Simulation summary

| Crystal | Symmetry | Theory | Remark | Result |
|---|---|---|---|---|
| Cs3Rb3Zn2O5 | Cm | DFT (r2SCAN) | - | volume of the conventional unit cell 620.1 Å³; number of formula units Z 2 |
| NaSe | Cmce | DFT (LDA) | doubtful: it relaxed to a cell whose proportions differ from the given one's by over 8% | unit cell volume (16 atoms) 342.7 Å³ |
| Tl2Te5 | I4/m | DFT (PBE) | - | unit-cell volume 528.1 Å³; number of formula units Z 2; volume per atom 37.72 Å³ |
| ScAlN2 | P4/mmm | DFT (PBE) | - | volume of the conventional unit cell 40.73 Å³; number of formula units Z 1 |
| Sc2Zr4NbIr3 | P4/mbm | DFT (r2SCAN) | - | conventional cell volume 412.8 Å³; number of formula units Z 2 |
| body-centered cubic Ta | - | DFT (PBE) | - | unit cell volume (2 atoms) 36.53 Å³; volume per atom 18.27 Å³ |
| AuFeMn2O6 | R3 | DFT (PBEsol) | - | unit-cell volume (hexagonal axes) 308.5 Å³; number of formula units Z 3 |
| NbMoSe2Te2 | P3m1 | vdW-DF | doubtful | unit cell volume 162.8 Å³; number of atoms in the cell 6; volume per atom 27.13 Å³ |
| Ba4Mg3Cu | P4/mmm | DFT (PBEsol) | - | unit cell volume 289.8 Å³; number of formula units Z 1; volume per atom 36.22 Å³ |
| In2WO3 | Cmcm | DFT (r2SCAN) | - | volume of the conventional unit cell (24 atoms) 457.7 Å³; volume per atom 19.07 Å³ |
| WRu8 | I4/mmm | PET-OMat-S (machine-learned potential) | - | unit cell volume (18 atoms) 253.6 Å³ |
| IrAl6 | I4/mmm | DFT (PBE) | - | volume of the conventional unit cell (14 atoms) 222.0 Å³ |
| CdSb2 | Pa-3 | DFT (r2SCAN) | - | unit cell volume (12 atoms) 351.1 Å³ |
| Ca4Al3CrSiBO14 | P1 | r2SCAN+U | - | volume of the unit cell 289.7 Å³; number of atoms in the cell 24; volume per atom 12.07 Å³ |
| TaWMoAs3 | P3m1 | DFT (PBEsol) | - | cell volume (Z = 1) 97.39 Å³ |
| LaYMn2Si2 | P4mm | DFT (r2SCAN) | - | unit cell volume (Z = 1) 124.7 Å³ |
| In3Al2GaN6 | C2/m | hybrid DFT (HSE06) | - | volume of the unit cell (24 atoms) 252.5 Å³ |
| CaAgAsO4 | I-4 | DFT (r2SCAN) | - | unit cell volume (Z = 2) 248.4 Å³ |
| Cs2MgS2O6 | R-3m | MACE-MPA-0+D3(BJ) (machine-learned potential) | - | unit cell volume (hexagonal axes, Z = 3) 553.9 Å³ |
| SnBiSbSe4 | I-4m2 | DFT (PBEsol) | - | cell volume (14 atoms) 391.0 Å³; volume per atom 27.93 Å³ |
| NbWSiC3 | P3m1 | r2SCAN+rVV10 | - | volume of the unit cell 74.19 Å³; number of atoms in the cell 6 |
| In4AsPSb2 | Cm | vdW-DF-cx | - | cell volume V (16 atoms) 502.1 Å³ |
| Hf2PtNiGe2 | P-4m2 | PET-OMat-S (machine-learned potential) | - | unit cell volume 109.2 Å³; number of formula units Z 1 |
| ordered Si0.5Ge0.5 | R-3m | GFN1-xTB (tight binding) | - | unit-cell volume (hexagonal axes, 12 atoms) 276.4 Å³ |
| AgCu2Al4 | I4/mmm | MACE-MPA-0 (machine-learned potential) | - | unit cell volume 226.9 Å³; number of formula units Z 2; volume per atom 16.21 Å³ |
| Ru4Pd | P-3m1 | DFT (PBE) | - | unit-cell volume (10 atoms) 140.6 Å³ |
| Ni6SbS2 | I4mm | DFT (r2SCAN) | - | unit-cell volume 235.8 Å³; number of atoms in the cell 18 |
| GeI2 | R-3m | rVV10 | - | unit cell volume (hexagonal axes, Z = 3) 330.7 Å³ |
| In3GaSb4 | P-43m | PBE+D3 | - | cell volume 274.0 Å³; number of formula units Z 1; volume per atom 34.25 Å³ |
| Cd4SSe2Te | P3m1 | PBE+D3(BJ) | - | volume of the conventional unit cell 233.2 Å³; number of formula units Z 1; volume per atom 29.15 Å³ |
| ordered Ge0.5Sn0.5O2 | Pmn2_1 | MACE-MPA-0 (machine-learned potential) | - | volume of the unit cell 133.6 Å³; number of atoms in the cell 12 |
| Ca3Ag6Sn5 | Immm | r2SCAN+rVV10 | - | unit-cell volume (Z = 2) 637.6 Å³ |